{"formula": "ZrSnO₄", "sg": "P2/c, #13", "xc": "r²SCAN", "dimensionless Fröhlich parameter α (electrons)": 2.25, "Eb of the large electron polaron [meV]": 178.6, "effective mass of the large electron polaron [m_e]": 1.423, "dimensionless Fröhlich parameter α (holes)": 3.79, "Fröhlich polaron binding energy for holes [meV]": 307.8}
{"formula": "2H-WS2", "sg": "P63/mmc", "xc": "r2SCAN+rVV10", "dimensionless Fröhlich parameter α (electrons)": 0.00, "Eb of the large electron polaron [meV]": 0.100, "effective mass of the large electron polaron [m_e]": 0.544, "dimensionless Fröhlich parameter α (holes)": 0.00, "Fröhlich polaron binding energy for holes [meV]": 0.100, "effective mass of the large hole polaron [m_e]": 0.661}